Within DFT-r2SCAN, AgF₆Sr₂ (Cmce, No. 64) (at 300 K) is found to have a phonon frequency at which cumulative κ_lat reaches 50% of the total of 40 cm⁻¹ and a phonon frequency at which cumulative κ_lat reaches 90% of the total of 158 cm⁻¹.
ZrRu6Si5 (Cmmm) was studied in r²SCAN+SOC, where its electronic density of states near the Fermi level (within about 0.4 eV) equals 0.269 states/eV per atom.
Within HSE06 + spin-orbit coupling, n-type conduction in AsSb₂Se₂ (C2/m, No. 12) is found to have a maximum PF/τ at 300 K of 6.0 ×10¹⁰ W/(m K² s), a maximum PF/τ at 600 K of 20 ×10¹⁰ W/(m K² s) and a maximum PF/τ at 900 K of 38 ×10¹⁰ W/(m K² s).
Within HSE06 + spin-orbit coupling, holes in kesterite-type copper zinc silicon selenide is found to have a maximum PF/τ at 300 K of 12 ×10¹⁰ W/(m K² s), a maximum PF/τ at 600 K of 40 ×10¹⁰ W/(m K² s) and a maximum PF/τ at 900 K of 66 ×10¹⁰ W/(m K² s).
Within HSE12, a neutral Se interstitial in Cd4SSe3 (Amm2) (32-atom cell) is found to have a theoretical largest spacing between adjacent energy levels near the Fermi level of 1.790 eV and a theoretical energy of the lowest unoccupied state relative to the highest occupied state of 1.790 eV.
Within DFT-r2SCAN, Fe₃Ga₂Si₄ (Cmcm, No. 63) (on the lattice of Fe3Al2Si4) is found to have an electronic density of states near the Fermi level (within about 0.4 eV) of 0.279 states/eV per atom.
Holes in Ge₃S₄Sr (Pm, No. 6) was studied in r²SCAN + spin-orbit coupling (remark: The undoped crystal's own electrons and holes change the coefficient by 10 μV/K or more up to 10¹⁸ per cm³ at 900 K, and the second set's often at heavier doping and lower temperature too. Those values hang on the gap, and on giving electrons and holes the same relaxation time. r2SCAN usually makes a gap too narrow. HSE06 gives these bands a gap of 1.19 eV), where its S (900 K, doping 1e+18 cm⁻³) equals 409 uV/K, its S (900 K, doping 1e+19 cm⁻³) equals 475 uV/K, its S (900 K, doping 1e+20 cm⁻³) equals 282 uV/K and its S (900 K, doping 1e+21 cm⁻³) equals 104 uV/K.
Ba₃Ti/HfO₂ was studied in DFT-r2SCAN (remark: a learned potential made the glass), where its vacuum work function of the separated metal slab equals 2.402 eV.
Within r²SCAN+rVV10, Ge₂Na₄Se₅ (P1̄, No. 2) is found to have an E_hull of 0.0 meV per atom, an energy of cohesion of 3.33 eV/atom and a crystallographic density D_x of 3.88 g/cm3. In the lab, Ge2Na4Se5 (monoclinic) shows a density of 3.75 g/cm³ (directly measured density).
PbAl2GeO6 (C2/c) was studied in DFT-r2SCAN, where its E_hull equals 75 meV per atom, its energy of cohesion equals 5.50 eV/atom, its crystallographic density D_x equals 5.06 g/cm3 and its SOC-corrected formation energy equals -2.368 eV/atom.
Within DFT-r2SCAN, Sr₃P₄O₁₃ (strontium tetraphosphate) (P1̄, No. 2) (at 300 K) is found to have a grain-interior phonon thermal conductivity parallel to a at 100 nm grain size of 0.87 W/m-K, an intragranular κ_lat along the b axis (grain size 100 nm) of 0.95 W/m-K and a κ_L along c in a single 100 nm grain of 0.89 W/m-K.
FeLiO₄Pt (Imma, No. 74) was studied in r²SCAN+U, where its modulus of rigidity equals 57.4 GPa, its Young's modulus E equals 149 GPa, its Poisson coefficient equals 0.29, its crystallographic density D_x equals 6.92 g/cm3, its bulk modulus equals 120 GPa and its universal anisotropy index A^U equals 0.27.
Within DFT-r2SCAN, Ce₂CrIrO₂P₂ (P4̄m2, No. 115) is found to have a density of states at the Fermi energy of 0.69 per eV per atom.
Within DFT-HSE06, Ag₃AuBi₄Sr₄ (Cm, No. 8) (remark: doubtful: it includes the strain energy of another functional's geometry) is found to have an excess enthalpy over a mechanical mixture of P63mc SrAuBi and P63mc SrAgBi of 2.162 meV per atom.
AgCuSc (P4/mmm, No. 123) was studied in DFT-r2SCAN, where its Fermi-level DOS projected onto Sc 3d orbitals (per eV per Sc atom) equals 0.55, its Fermi-level DOS projected onto Cu 3d orbitals (per eV per Cu atom) equals 0.036 and its Fermi-level DOS projected onto Ag 4d orbitals (per eV per Ag atom) equals 0.024.
Within DFT-r2SCAN, CaRh₃Y₂ (P4/mmm, No. 123) is found to have a mean Bader atomic volume of calcium of 13.1 Å^3, a mean Bader atomic volume of yttrium of 14.3 Å^3 and a mean Bader atomic volume of rhodium of 25.9 Å^3.
Sc₃Se₅ (C2/m, No. 12) was studied in r²SCAN+rVV10, where its cell volume per atom equals 23.8 Å^3/atom.
The V_Al defect in sillimanite (Al₂O₅Si) (site 4a at 0 0 0) was studied in r²SCAN with HSE06 band edges, where its number of unpaired electrons in the -2 charge state equals 1 and its number of unpaired electrons in the -3 charge state equals 0.00.
Within DFT-PBEsol, Zn3CdAl4As4O4 (P1) (remark: doubtful) is found to have a static dielectric constant ε_0 of 15.6.
Within DFT-HSE06, the Cdᵢ defect in CdSe (cadmium selenide) (P6₃mc, No. 186) (remark: further charges may be stable) is found to have a (+1/+2) defect level above the top of the valence band of 1.49 eV, a (+1/+2) defect level below the bottom of the conduction band of 0.06 eV, a (0/+1) defect level above the top of the valence band of 1.54 eV and a (0/+1) defect level below the bottom of the conduction band of 0.02 eV.
Within r²SCAN+rVV10, AuCsS₃Si (C2/m, No. 12) is found to have an electron density-of-states effective mass of 0.77 m_0, an effective density of states in the conduction band at 300 K of 1.7e+19 per cm³, a CB1–CB2 separation of 0.57 eV, a hole effective mass of 1.1 m_0, a density-of-states mass m_d* for holes of 1.1 m_0 and an effective density of states in the valence band at 300 K of 2.7e+19 per cm³.
Within DFT-r2SCAN, NiSiY (Pnma, No. 62) (at 600 K) (remark: metallic, and in good metals electrons carry most of the heat; by r2SCAN, their part is 17 W/(m K) at 300 K; the lattice part leaves out scattering by electrons, so may be too high) is found to have a phonon thermal conductivity of 2.1 W/m-K, an isotope-pure lattice thermal conductivity (LTC) of 2.1 W/m-K, a lattice thermal conductivity at a crystallite size of 100 nm of 1.7 W/m-K, a lattice thermal diffusivity (D_lat) of 0.88 mm²/s, a C_V per unit volume of 2.39 MJ/(m³ K) and an anharmonic linewidth/frequency (heat-capacity-weighted, %) of 4.8.
Within r²SCAN+rVV10, BrGdH₂S₂ (P2₁/m, No. 11) is found to have an E_hull of 0.0 meV per atom, an energy of cohesion of 4.00 eV/atom and a crystallographic density D_x of 4.30 g/cm3.
Within DFT-r2SCAN, CaAu4Al3 (P4/mmm) is found to have an avg. Bader charge (Ca) of 1.45 e, an avg. Bader charge (Au) of -1.43 e and an avg. Bader charge (Al) of 1.43 e.
Ga₂Se₅ (I4/m, No. 87) was studied in DFT-PBEsol, where its elastic stiffness constant C13 equals 13.15 GPa, its elastic stiffness constant C33 equals 94.02 GPa, its elastic stiffness constant C44 equals 19.16 GPa, its Poisson's ratio (Hill) equals 0.154, its longitudinal sound velocity v_l (polycrystalline) equals 3.299 km/s and its transverse sound velocity v_t of the polycrystalline aggregate equals 2.110 km/s.
Within r²SCAN+U, Br₅NpTl (C2/c, No. 15) is found to have an avg. Bader charge (Tl) of 0.76 e, an avg. Bader charge (Np) of 2.17 e and an avg. Bader charge (Br) of -0.59 e.
Within DFT-r2SCAN, AuCu₂La₃Pt₆ (C2/m, No. 12) is found to have a cell volume per atom of 18.8 Å^3/atom.
Mo₆O₁₂Pb(022̄1) surface (R3̄, No. 148) was studied in DFT-r2SCAN, where its surface energy per unit area equals 1.03 J/m^2.
Within r²SCAN+rVV10, HgZr2Br4 (C2/m) is found to have an avg. Bader charge (Hg) of 0.01 e, an avg. Bader charge (Zr) of 1.35 e and an avg. Bader charge (Br) of -0.68 e.
Within r²SCAN+rVV10, C₁₀H₉F₂N₃O (P1̄, No. 2) is found to have an E_hull of 288 meV per atom, an energy of cohesion of 4.97 eV/atom and a crystallographic density D_x of 1.59 g/cm3.
F₂Na₂O₈SiU₂ (I4₁/amd, No. 141) was studied in r²SCAN shifted to the HSE06 gap, where its E_onset (direct absorption, α = 1/μm) equals 4.30 eV, its theoretical excess of the optical onset over the energy gap equals 0.07 eV, its E_onset (direct absorption, α = 10/μm) equals 4.40 eV, its α_direct at λ = 589 nm equals 0.00 per μm and its maximum theoretical PV efficiency for a 0.5-micrometer-thick absorber (direct absorption only) equals 0.0 %.
Li2Fe3(P2O7)2 (P21/c) was studied in DFT-HSE06, where its highest Fe on-site moment magnitude within atom-centered spheres equals 3.48 Bohr magnetons.